With DFT (r2SCAN), we obtain for orthorhombic FeSe2 a shortest Fe–Se bond length of 2.36 Å.
With r2SCAN+rVV10, we obtain for Lu2GeBr2 (R-3m) a shortest Lu–Ge bond length of 2.78 Å and a shortest Lu–Br bond length of 2.90 Å.